Calculated properties

## Ba2SiSb6 (R-3m)
DFT (r2SCAN) results
net spin moment: 0.0 μB/atom